Computed values

Crystal & Space group & Method & Result \\
\hline
orthorhombic WP & - & PBEsol & unit cell volume (Z = 4) 114.4 Å³ \\
La3S4 & I-43d & r2SCAN0 & unit cell volume 667.2 Å³; number of atoms in the cell 28 \\